[r²SCAN] Y₂ScZrAs₄ (P2/m, no. 10): optical reflectivity R at 450 nm = 41 %, optical reflectivity R at 550 nm = 40 %, optical reflectivity R at 633 nm = 37 %, optical reflectivity R at 650 nm = 36 %
[r²SCAN+U] FePdSbO₆ (P3̄1c, no. 163), T = 600 K: median mean free path Λ of thermal energy carriers = 22 nm, median vg (heat carriers) = 3.4 km/s, median relaxation time τ of the heat carriers = 4.8 ps
[r²SCAN] Th₂Ir₃Al (R3̄m, no. 166): average volume per atom = 19.0 A^3/atom
[r²SCAN + SOC] 3C-SiC: split-off energy Δso = 0.014 eV, spin-orbit-induced spin splitting in the valence band = 0.00 meV, energy separation of the spin-split conduction bands = 0.00 meV
[r²SCAN] CsBa₂Bi₂O₇ (I4/mmm, no. 139): elastic shear modulus = 54 GPa, Young's modulus (Y) = 136 GPa
[r²SCAN] Ti(TeO3)2 (P21/c): average on-site harmonic force constant for titanium = 307 N/m, average on-site harmonic force constant for tellurium = 483 N/m, average on-site harmonic force constant for oxygen = 220 N/m
[r²SCAN with HSE06 band edges] Zr₅Ti₇O₂₄ (Pc, no. 7), vacancy on the titanium sublattice, 2a position (0.35, 0.08, 0.75), optimal growth conditions for forming this defect: charge-state -3 formation energy (EF at the VB maximum) = 11.82 eV, charge-state -4 formation energy (EF at the VB maximum) = 13.27 eV
[TM] Sn₃Ge₃SeS₃Te₂ (P1, no. 1), ordered P1 structure with 50% unlike-atom pairs (remark: doubtful: it includes the strain energy of another functional's geometry): energy difference ΔE with respect to the Cm ordered configuration = -2.827 meV atom⁻¹